Computed values

crystal; space group; case; functional; remark; result; lab value
Li2Tl2GeTe4; Fmm2; -; r2SCAN+rVV10; -; "electrons per atom (filled shells, Te 5s) 1.8; band centre from the valence band top (filled shells, Te 5s) -10.50 eV; electrons per atom (filled shells, Te 5p) 4.5; band centre from the valence band top (filled shells, Te 5p) -1.85 eV"; -
CsSb(PO4)2(0001) surface; P-3; terminated by a half layer of Cs, with O beneath; DFT (r2SCAN); -; surface energy 0.30 J/m2; -
YRh6Ge3Si; P-6m2; -; DFT (r2SCAN); -; formation energy -0.87 eV/atom; -
MgZn2S3; Imm2; Eu on Zn's site, in the growth that favours it most; r2SCAN with HSE06 band edges; -; "formation energy with Fermi level at valence band top (charge +1) 0.53 eV; formation energy with Fermi level at valence band top (charge 0) 1.61 eV; formation energy with Fermi level at valence band top (charge -1) 5.87 eV"; -
perovskite CdHfO3; -; -; G0W0 from r2SCAN (with r2SCAN's spin-orbit coupling added); -; "calculated least direct gap by G0W0 with spin-orbit coupling 4.28 eV; calculated excess of the least direct gap over the band gap by G0W0 with spin-orbit coupling 0.00 eV"; -
Zr3FeAl3Sn2 intermetallic; P-62m; -; DFT (r2SCAN); With all its spins parallel, the crystal lies 20 meV per spin above this order in r2SCAN, which is far less than in the model. So its spins don't follow the model, and none of these values can be relied on; mean spins with what they induce (Fe) 1.01 μB; -
WMo intermetallic; P4/nmm; -; DFT (r2SCAN); -; "interband ε2 (0.5 eV) 29; interband ε2 (0.75 eV) 25; interband ε2 (1 eV) 22; interband ε2 (1.25 eV) 18; interband ε2 (1.5 eV) 20; interband ε2 (2 eV) 29"; -
strontium vanadium oxide Sr5V3O13; P63/m; (10-11) surface, terminated by a half layer of O, with a half layer of Sr, O, a half layer of O and SrVO beneath; DFT (r2SCAN); -; outer atoms move out from slab middle (O) -0.05 Å; -
CoCrS2Br2; -; sheet, -2% uniaxial strain along the shortest lattice vector; hybrid DFT (HSE06); -; calculated band gap 1.41 eV; -
K2MgSn intermetallic; P63/mmc; -; DFT (r2SCAN); -; volume 36.4 Å³/atom; -
CuGaOS; P21/c; electrons; HSE06 with spin–orbit coupling; -; "highest power factor over relaxation time (300 K) 1.9 ×10¹⁰ W/(m K² s); highest power factor over relaxation time (600 K) 5.4 ×10¹⁰ W/(m K² s); highest power factor over relaxation time (900 K) 9.7 ×10¹⁰ W/(m K² s)"; -
La2CuIn intermetallic; P4/mmm; -; DFT (r2SCAN); -; "quadrupole coupling size (Cu) 3.86 MHz; highest NQR line (Cu) 1.93 MHz; field gradient Vzz (In) -9.86 ×10²¹ V/m²; field gradient's asymmetry (In) 0.00; quadrupole coupling size (In) 184 MHz; highest NQR line (In) 30.7 MHz"; -
Rb2TiBr5; P4/mmm; -; SevenNet-l3i5 (machine-learned potential); -; volume 38.7 Å³/atom; -
cubic LaAlO3(110) on top of Cs2ZrCl6(110); -; -; r2SCAN+rVV10; -; "work of separation 0.44 J/m²; shortest distance across 2.76 Å; interface dipole 0.71 eV"; -
hafnium silicide Hf3Si2; P4/mbm; (110) surface, Hf-terminated, with 2 Hf beneath; DFT (r2SCAN); -; work function 4.07 eV; -
Nb3SnS5Se3; P3m1; at 0.5 GPa; GFN1-xTB (tight binding); doubtful: it relaxed to a cell whose proportions differ from the given one's by over 8%; density of states within about 0.4 eV of the Fermi level 0.876 states/eV per atom; -
BeTe; F-43m; -; DFT (r2SCAN); -; "mean Bader charge (Be) 1.55 e; mean Bader charge (Te) -1.55 e"; -
Li2SnGeSe3S; Cm; -; DFT-PBEsol; -; "lowest optical phonon at the zone centre (negative if imaginary) 43.01 cm⁻¹; mean electronic relative permittivity 9.409; long-wavelength refractive index (mean over directions) 3.067"; -
Sr6SeS5; C2/m; -; r2SCAN+rVV10 shifted to the HSE06 gap; -; "refractive index at long wavelengths 2.09; electronic permittivity 4.38; refractive index at 589 nm 2.17; birefringence at long wavelengths 0.000; birefringence at 589 nm 0.000; Abbe number 18"; -
Mg2NbIn intermetallic; P4/mmm; -; DFT-PBEsol; -; "elastic constant C13 44.84 GPa; elastic constant C33 146.3 GPa; elastic constant C44 63.88 GPa; Drude plasma energy (mean over directions) 3.770 eV; Drude plasma energy (in the basal plane) 3.855 eV; Drude plasma energy (along c) 3.594 eV"; -
C16H12N2O8PtS4; P-1; at 8 GPa; HSE06+D3(BJ); -; calculated smallest direct gap 2.026 eV; -
beryllium boride BeB4; Pnma; -; DFT (r2SCAN); -; formation energy 0.10 eV/atom; BeB4 (phase not stated): formation enthalpy -20.8 kcal/mol (298 K)
β-ZrNiH; Cmcm; -; DFT (r2SCAN); -; "absorption of a small sphere in water (400 to 700 nm) 16 μm²/μm³; absorption of a small sphere in water (700 to 1350 nm) 5.1 μm²/μm³"; -
(H3O)Fe2O(AsF6)4F; Pmc21; -; r2SCAN+U+rVV10; -; bulk modulus 23 GPa; -
VTe4O12; P1; -; DFT (r2SCAN); -; "elastic constant (C45) -2.3 GPa; elastic constant (C46) 2.7 GPa; elastic constant (C56) -13.0 GPa"; -
Im-3m Nb(110) on P-4m2 CdZnTe2(100) [zincblende (110)]; -; -; r2SCAN+rVV10; this method failed a lab check: work of separation; work of separation 1.90 J/m²; -
Ba6RhPd2Au intermetallic; R3; -; DFT (r2SCAN); -; "nearest neighbours (Ba–Rh) 3.06 Å; nearest neighbours (Ba–Pd) 3.18 Å; nearest neighbours (Ba–Au) 3.32 Å"; -
LaVS4; I41/a; -; DFT (r2SCAN); -; "elastic constant C13 50.62 GPa; elastic constant C33 84.86 GPa; elastic constant C44 19.17 GPa; Poisson's ratio (Hill average) 0.376; longitudinal speed of sound in a polycrystal 4.851 km/s; transverse speed of sound in a polycrystal 2.163 km/s"; -
lithium palladium platinum oxide Li4Pd3PtO8; C2/m; -; DFT (r2SCAN); -; "energy above hull 76 meV/atom; cohesive energy 4.12 eV/atom; density 6.78 g/cm³; formation energy with spin-orbit coupling -1.191 eV/atom"; -
barium lanthanum rhodium antimonide Ba2LaRh4Sb3; P-4m2; -; DFT (r2SCAN); -; "field gradient Vzz (Ba) -6.82 ×10²¹ V/m²; field gradient's asymmetry (Ba) 0.55; quadrupole coupling size (Ba) 38.9 MHz; highest NQR line (Ba) 20.4 MHz; field gradient Vzz (La) 24.4 ×10²¹ V/m²; field gradient's asymmetry (La) 0.00"; -
MoFe3 intermetallic; P4/mmm; -; DFT (r2SCAN); -; "plasma frequency 5.04 eV; rms Fermi velocity 4.67 ×10⁵ m/s; resistivity times mean free path 10.1 ×10⁻¹⁶ Ω m²; lowest plasma frequency 4.89 eV; highest plasma frequency 5.11 eV; resistivity times mean free path along best axis 9.81 ×10⁻¹⁶ Ω m²"; -
Mo4ReS6Te4; R3m; at 2 GPa; r2SCAN-L; -; density of states within about 0.4 eV of the Fermi level 0.290 states/eV per atom; -